First-principles data

Within r2SCAN+rVV10, Fr3NaBr4 [Cmmm] is found to have a computed band-gap energy of 3.95 eV.
Within r2SCAN50, AuCl<sub>2</sub>Li [R-3m] is found to have a computed band-gap energy of 7.17 eV.
ZB AsIn was studied in HSE06, where its computed band-gap energy equals 0.43 eV. In experiments on AsIn (F-43m), the band gap is 0.36 eV (sphalerite, at Γ).
GeO<sub>2</sub> [C2/m] was studied in r²SCAN, where its computed band-gap energy equals 3.09 eV. Measurements on GeO2 (rutile, P42/mnm) find an optical gap of 5.35 eV (direct-allowed transition).